Computed values

Calculations on Al2MnRu (P4/mmm, no. 123) with r²SCAN yield a ρλ along the worst axis of 32.4 ×10⁻¹⁶ Ω m².
Calculations on NpRb2SrTe4 (P2/m, no. 10) with HSE yield a calculated smallest valence-to-conduction band separation at the same k-point of 1.39 eV.
With r²SCAN, we obtain for HfTi2Ni4Sb4 (I-42m) (remark: signs depend on the cell's orientation) a linear electrooptic coefficient r41 (electronic only) of 0.65 pm/V and a linear electrooptic coefficient r63 (electronic only) of 0.64 pm/V.
Calculations on D019 Fe3Sn (P6_3/mmc, no. 194) with r²SCAN yield an average on-site harmonic force constant for iron of 117 N/m and an average on-site harmonic force constant for tin of 157 N/m.